DFT results

crystal & symmetry & theory & result \\
\hline
AlMg$_{2}$Sc & P4/mmm & r2SCAN & unit cell volume 82.11 Å³; number of formula units Z 1 \\
F$_{5}$PdRb$_{2}$ & P4/mmm & rev-vdW-DF2 & unit cell volume 157.1 Å³; number of formula units Z 1 \\
AlAu$_{2}$Ti & Fm$\bar{3}$m & PBEsol & unit cell volume 259.4 Å³; number of atoms in the cell 16 \\
LaNaSe$_{4}$Sr$_{2}$ & P2/m & MS1 & unit cell volume 238.9 Å³; number of atoms in the cell 8 \\